When a NaCa<sub>3</sub>Mn<sub>8</sub>Si<sub>8</sub>(001) slab [P4/mmm, tetragonal] is calculated with r2SCAN, the surface energy is 1.24 J/m2.
We ran r²SCAN+rVV10 on a Cu<sub>2</sub>ZnGeTe<sub>3</sub>S(001) slab [Cm, monoclinic] and found that its surface energy is 0.54 J/m2.
We ran RPBE on a ThPd<sub>5</sub>Cd<sub>2</sub>(201) slab [Pbam, orthorhombic] (remark: perhaps lowered by a distortion) and found that its surface energy is 0.68 J/m2.
When a Ti<sub>7</sub>GeO<sub>16</sub>(010) slab [Pc, monoclinic] is calculated with r2SCAN, the surface energy is 2.07 J/m2.
When the (010) surface of NbCuSn [Pnma] (7.8 Å film) is calculated with HSEsol+SOC (remark: doubtful: it includes the strain energy of another functional's geometry), the surface energy is 1.91 J/m2.
When the (321) surface of Tl2ZnSiTe4 [I-42m] is calculated with r²SCAN+rVV10, the surface energy is 0.38 J/m2.
When a Ca<sub>2</sub>Sb<sub>2</sub>O<sub>7</sub>(001) slab [Imma, orthorhombic] is calculated with r2SCAN (remark: perhaps lowered by a distortion), the surface energy is 1.66 J/m2.
We ran r2SCAN on the (100) surface of β-SbO2 [C2/c] (ending in half a plane of Sb over O) and found that its surface energy is 0.57 J/m2.
We ran r2SCAN on a TeSe(001) slab [P2<sub>1</sub>2<sub>1</sub>2<sub>1</sub>, orthorhombic] (11.0 Å slab) (remark: doubtful: it includes the strain energy of another functional's geometry) and found that its surface energy is 0.05 J/m2.
When a BaZn<sub>2</sub>Sn<sub>2</sub>(100) slab [P4/nmm, tetragonal] (BaZn<sub>2</sub>Sn<sub>2</sub> termination above BaZn<sub>2</sub>Sn<sub>2</sub>) is calculated with r2SCAN, the surface energy is 0.65 J/m2.
We ran PET-OMAD-S (machine-learned potential) on the (11-20) surface of Y3Se2 [R-3m] (3.9 Å film) and found that its surface energy is 1.04 J/m2.
We ran r2SCAN on a tetragonal Pt<sub>2</sub>Si(101) slab and found that its surface energy is 1.41 J/m2.
We ran r2SCAN on a Zr<sub>3</sub>WC<sub>4</sub>(10-11) slab [P6<sub>3</sub>/mmc, hexagonal] and found that its surface energy is 2.73 J/m2.
We ran PBEsol+SOC on a CoNi<sub>2</sub>Zn(100) slab [I4/mmm, tetragonal] (3.5 Å slab) (remark: doubtful: it includes the strain energy of another functional's geometry) and found that its surface energy is 2.16 J/m2.
When an ordered Mg<sub>0.25</sub>Hg<sub>0.25</sub>Cd<sub>0.5</sub>S(101) slab [I-42m, tetragonal] is calculated with r²SCAN+rVV10, the surface energy is 0.72 J/m2.
We ran r2SCAN on the (10-14) surface of La2MgNi9 [R3m] and found that its surface energy is 1.63 J/m2.